First-principles data

r2SCAN+rVV10 predicts that matlockite-type PrOCl (remark: 4f moments left out) has a magnetic moment per atom of 0.00 μ_B/atom.
GGA-PBEsol gives CoPt2Ni (space group P-1) a magnetic moment per atom of 0.78 μ_B/atom.
r²SCAN predicts that Pt3Sb (space group I4/mmm) has a magnetic moment per atom of 0.00 μ_B/atom.
r2SCAN+U+rVV10 gives monoclinic CoSnF7 (space group No. 14) a magnetic moment per atom of 0.00 μ_B/atom.
r²SCAN predicts that orthorhombic Cr4RhIr3 (space group No. 51) has a magnetic moment per atom of 0.00 μ_B/atom.
r²SCAN predicts that Mg2MnPd3 (space group C2/m) has a magnetic moment per atom of 0.00 μ_B/atom.
r2SCAN+rVV10 predicts that RaGdAgSe3 (space group Cmcm) has a magnetic moment per atom of 0.00 μ_B/atom.
r²SCAN predicts that trigonal HfZrN (space group No. 156) has a magnetic moment per atom of 0.07 μ_B/atom.